Simulation summary

## Rb3TaTe4 (space group I-43m)
GGA-PBEsol results
harmonic average of the effective mass of holes over crystal directions: 0.775 m_0
elastic tensor component C11: 27.11 GPa
elastic tensor component C12: 4.66 GPa
elastic tensor component C44: -3.03 GPa

## monoclinic double perovskite Sr2HoNbO6, T = 600 K
r2SCAN meta-GGA results
κL: 1.7 W/m·K
κ_lat without phonon-isotope scattering: 1.7 W/m·K
lattice thermal conductivity at a grain size of 100 nm: 1.5 W/m·K
lattice heat diffusivity: 0.60 mm²/s
constant-volume heat capacity: 2.80 MJ/(m³ K)
anharmonic phonon line width in % of frequency (heat-capacity-weighted average): 7.8

## Ag2MgScF7 (space group Imm2)
r2SCAN meta-GGA results
remark: without LO-TO splitting
top zone-centre optical mode: 550 1/cm

## MgNiGe3 (space group Cmmm)
r2SCAN meta-GGA results
Mg-site Vzz: 0.55 ×10²¹ V/m²
Mg-site field-gradient asymmetry parameter: 0.35
size of the Mg NMR quadrupolar coupling CQ: 2.65 MHz
highest pure quadrupole resonance frequency of magnesium: 0.777 MHz
Ni-site Vzz: -3.10 ×10²¹ V/m²
Ni-site field-gradient asymmetry parameter: 0.09

## NiCoSe2 (space group P-4m2)
r2SCAN+rVV10 results
mass density: 6.24 g/cc

## Mo12Ga2AlSi (space group Pmmm)
r2SCAN meta-GGA results
density of states at the Fermi level: 0.47 per eV per atom

## Zn12SiGe5O24 (space group P1)
r2SCAN meta-GGA results
static dielectric constant ε0: 7.7

## LiGaCrO4 (space group C2/c)
HSE06 hybrid DFT results
maximum absolute site-projected moment within Cr spheres: 1.73 μ_B

## Pm-3m MgPd(100) on P-3m1 CaMg2Bi2(0001)
r2SCAN+rVV10 with HSE06 band edges results
remark: this method failed a lab check: a barrier's change between two metals on one substrate
ΦBn: 0.687 eV

## MgCoFe4O8 (space group R3m)
r2SCAN+U results
distance to the convex hull: 13 meV atom⁻¹
mass density: 4.85 g/cc

## MgHg2Cl6 (space group P-1)
r2SCAN+rVV10 results
shortest Hg–Cl bond length: 2.40 angstrom
shortest Mg–Cl bond length: 2.50 angstrom

## Tm2CdGe2 (space group P4/mbm)
r2SCAN meta-GGA results
nearest-neighbour spacing d(Ge–Ge): 2.49 angstrom
shortest Cd–Ge bond length: 2.86 angstrom
shortest Tm–Ge bond length: 2.90 angstrom

## ordered Mg0.75Cd0.25O (space group Pmn21), neutral vacant Cd site, at the Cd-rich extreme
r2SCAN meta-GGA results
energy of formation: 5.87 eV

## Ba2InGaO5 (space group Imma), Mg incorporated on the In sublattice
r2SCAN with HSE06 band edges results
remark: further charges may be stable
emission FWHM at 300 K for electron capture in charge state 0: 0.57 eV

## CsKCa2Sb2 (space group P4mm)
GGA-PBEsol results
lowest optical phonon frequency at Γ (imaginary shown as negative): 45.83 1/cm
mean electronic dielectric constant ε∞: 6.365
n∞ (orientational average): 2.523

## KNaYCl5 (space group C2/c)
r2SCAN+rVV10 results
shortest Na–Cl bond length: 2.60 angstrom
shortest Y–Cl bond length: 2.61 angstrom
shortest K–Cl bond length: 3.05 angstrom

## La2Pt3GeSi4 (space group P-4m2)
HSE06 hybrid DFT results
calculated electronic band gap: 0.00 eV

## Pd7Bi3 (space group C2/m)
r2SCAN meta-GGA results
ε1 at 633 nm: -6.9
imaginary part of the dielectric constant at a wavelength of 633 nm: 25

## K2SnBr6 (space group I4/m)
GGA-PBEsol results
cell volume per atom: 32.1 A^3/atom

## InAl2P3 (space group C2/m)
HSE06 hybrid DFT results
calculated electronic band gap: 1.20 eV

## CuScS2 (space group P3m1)
r2SCAN meta-GGA results
splitting of the top two valence bands: 0.00 eV

## U3Ni4Si4 (space group Immm)
r2SCAN meta-GGA results
cell volume per atom: 16.6 A^3/atom

## Y4BeI5 (space group C2/m)
r2SCAN+rVV10 results
hyperbolic window width: 0.29 eV
mean imaginary dielectric constant ε₂ due to interband transitions at wavelengths of 800 to 2500 nm: 6.7

## rhombohedral PrNiO3
HSE06 hybrid DFT results
remark: 4f levels left out
calculated bandgap Eg for a single spin orientation: 3.86 eV